DFT results

## Rb3Mn2Pd2F12 [Cmmm]
r²SCAN+U results
density: 4.53 g/cm³
energy above competing phases: 57 meV/atom
states at Fermi level: 0.20 per eV per atom

## SnEuCl₄ [P4/mmm, tetragonal]
r²SCAN+rVV10 results
formation energy: -1.99 eV per atom